First-principles data

crystal & symmetry & functional & net moment per formula unit [μB] \\
\hline
Th3IrPt2Al3 & P-62m, hexagonal & DFT-PBEsol & 0.00 \\